rev-vdW-DF2 run on S (Pnnm) finished: electron effective mass = 0.60 m_e
DFT (PBEsol) run on orthorhombic Br3 Ca2 Cl4 Cs4 I1 (Amm2) finished: electron effective mass = 0.36 m_e
r²SCAN+U run on tetragonal nickel titanium tantalum oxide NiTiTaO6 (P4_2nm) finished: electron effective mass = 12.00 m_e
r2SCAN meta-GGA run on Sr(BF4)Br (Pmn21) finished: electron effective mass = 0.54 m_e